Computed values

BrCl$_{4}$KV (space group C2/m, No. 12) / hybrid DFT (HSE06) / largest sphere-integrated V moment magnitude 0.92 μ_B
Br$_{8}$CrCs$_{3}$Tl$_{3}$ (space group C2/m, No. 12) / hybrid DFT (HSE06) / largest sphere-integrated Cr moment magnitude 3.61 μ_B